## C<sub>12</sub>H<sub>14</sub>CuN<sub>4</sub>O<sub>4</sub> (space group P2<sub>1</sub>, no. 4)
r²SCAN+rVV10 results
d<sub>interlayer</sub> (bulk): 5.84 Å
shortest interatomic distance between layers: 2.10 Å

## HfRe<sub>2</sub>S<sub>3</sub>Se<sub>2</sub>Te (space group Cm, no. 8), -2.4% (001) biaxial strain
HSE results
calculated min. direct gap: 1.524 eV

## Pb3BiAuS5 (space group Cm)
HSE results
calculated E<sub>g</sub>^dir: 1.27 eV

## Ba<sub>2</sub>YbCu<sub>4</sub>O<sub>8</sub> (space group Cmmm, no. 65)
r²SCAN results
Pugh's ductility index (B/G): 2.36
longitudinal sound velocity v<sub>L</sub>: 5.15 km s⁻¹
transverse wave speed c<sub>T</sub>: 2.68 km s⁻¹
average sound speed v<sub>avg</sub>: 3.00 km s⁻¹
Debye temperature θ<sub>D</sub>: 377 K
minimum lattice thermal conductivity κ<sub>min</sub>: 1.0 W/m·K

## Sr4BiNTe (space group I4mm)
r²SCAN+rVV10 and r²SCAN results
average longitudinal optical (LO) phonon energy: 26 meV

## Zr<sub>6</sub>RuSb<sub>2</sub> (space group P-62m, no. 189)
r²SCAN results
total DOS at the Fermi energy calculated with SOC: 0.96 per eV per atom

## PbAs2O6 (space group P-31m), N on O's site, in the growth that favours it most
r²SCAN with HSE06 band edges results
E<sub>form</sub> at the VBM (q = +1): 3.63 eV
E<sub>form</sub> at the VBM (q = 0): 3.91 eV
E<sub>form</sub> at the VBM (q = -1): 5.06 eV

## ZrSeS2 (space group P21/m)
r²SCAN+rVV10 results
C<sub>44</sub>: 19.0 GPa
C<sub>55</sub>: 10.7 GPa
C<sub>66</sub>: 32.8 GPa
C<sub>15</sub>: 0.1 GPa
C<sub>25</sub>: 1.0 GPa
C<sub>35</sub>: 2.6 GPa

## Zn<sub>14</sub>InGa<sub>3</sub>O<sub>20</sub> (space group P2/m, no. 10)
GGA-PBEsol results
density: 5.89 g/cm^3
energy relative to competing phases: 19 meV atom⁻¹

## amorphous Al70Si30 oxynitride with 39% N
r²SCAN+rVV10 results
remark: a learned potential made the glass; this method failed its lab check; its conductivities tend to be low
vibrational thermal conductivity at 600 K in the Allen–Feldman model: 1.75 W/m·K

## CaCu3O4 (space group Pm-3n)
r²SCAN results
C<sub>11</sub>: 325 GPa
C<sub>12</sub>: 89.9 GPa
C<sub>44</sub>: 49.7 GPa

## LaMoPO (space group P4/nmm, no. 129)
r²SCAN results
volume-normalised absorption cross-section of a small spherical particle in water over 400–700 nm: 12 μm²/μm³
volume-normalised absorption cross-section of a small spherical particle in water over 700–1350 nm: 3.3 μm²/μm³

## Sr<sub>2</sub>ZnP<sub>2</sub> (space group Cmc2<sub>1</sub>, no. 36), p-type conduction
HSE06+SOC results
maximum S²σ/τ at 300 K for abs(S) ≥ 100 μV/K: 3.8 ×10¹⁰ W/(m K² s)

## pseudocubic Si<sub>3</sub>P<sub>4</sub> (space group P-43m, no. 215), point defect S<sub>P</sub>
HSE results
remark: further charges may be stable
(+1/0) defect level above the top of the valence band: 0.97 eV
(+1/0) defect level below the bottom of the conduction band: 0.04 eV

## BaSrCaRuO<sub>6</sub> (space group F-43m, no. 216)
r²SCAN results
remark: not the ground state
magnetic moment: 0.20 μB/atom

## ZrV<sub>3</sub>C<sub>4</sub> (space group Pm-3m, no. 221)
r²SCAN results
remark: without LO-TO splitting
maximum zone-center phonon frequency (no LO-TO splitting): 795 cm-1

## YScPdAg (space group Amm2, no. 38)
GGA-PBEsol results
electronic DOS in a window of about ±0.2 eV centered on the Fermi energy: 0.679 states/eV per atom
mean Fermi velocity ⟨v<sub>F</sub>⟩: 3.720 10⁵ m/s
G<sub>H</sub>: 25.17 GPa
E<sub>Hill</sub>: 68.84 GPa
Drude plasma energy ħω_p averaged over directions: 3.622 eV
ρ × λ (directional average): 16.24 10⁻¹⁶ Ω m²

## TaO2 (space group Pbca)
r²SCAN+SOC results
remark: The undoped crystal's own electrons and holes change the coefficient by 10 μV/K or more up to 10²¹ per cm³ at 300 K, up to 10²¹ at 600 K and up to 10²¹ at 900 K, and the second set's often at heavier doping and lower temperature too. Those values, of which some even have their sign reversed, hang on the overlap, and on giving electrons and holes the same relaxation time. r2SCAN can close a real gap
intrinsic Seebeck coefficient at 300 K with DOS scattering: -73 μV/K
intrinsic Seebeck coefficient at 600 K with DOS scattering: -78 μV/K
intrinsic Seebeck coefficient at 900 K with DOS scattering: -80 μV/K

## α-quartz SiO<sub>2</sub>, (01-11) face
r²SCAN results
surface energy γ: 1.26 J/m^2
measured: SiO2 (quartz, P3121): mean surface energy 0.78 J/m² (powder)

## cubic CoSi<sub>2</sub> (111) on a cubic Cu<sub>3</sub>TaSe<sub>4</sub> (110) substrate
r²SCAN+rVV10 results
shortest nearest-neighbor distance across the interface: 2.33 Å
interface dipole: 1.24 eV

## CuPS<sub>3</sub> (space group P4<sub>2</sub>/mnm, no. 136), (101) face, outermost layer S, subsurface Cu, from the bulk band edges
HSE results
E<sub>vac</sub> − E<sub>VBM</sub>: 6.02 eV

## SrLa<sub>2</sub>Mn<sub>2</sub>O<sub>7</sub> (space group I4/mmm, no. 139)
r²SCAN+U results
V<sub>zz</sub> at the Sr nucleus: 3.52 ×10²¹ V/m²
EFG asymmetry (Sr): 0.00
magnitude of e²qQ/h at the Sr site: 26.0 MHz
frequency of the uppermost Sr NQR line: 4.33 MHz
V<sub>zz</sub> at the La nucleus: -15.9 ×10²¹ V/m²
EFG asymmetry (La): 0.00

## NaBiCdO<sub>4</sub> (space group Imma, no. 74)
r²SCAN results
average Bader charge of Na: 0.89 e
average Bader charge of Bi: 2.52 e
average Bader charge of Cd: 1.30 e
average Bader charge of O: -1.18 e

## hexagonal La<sub>2</sub>O<sub>3</sub> (space group P-3m1, no. 164), point defect Sr<sub>La</sub>
HSE results
remark: the host may rearrange around Sr_La(+1); shallow levels aren't counted
highest thermodynamically stable charge state: 1 e